Calculated properties

When C10H8O6Zn (No. 15) is calculated with r2SCAN+rVV10, the hole eff. mass (20° from [101]) is 6.7 mₑ, the mh* (∥ b) is 14 mₑ and the hole eff. mass (23° from [10−1]) is 17 mₑ.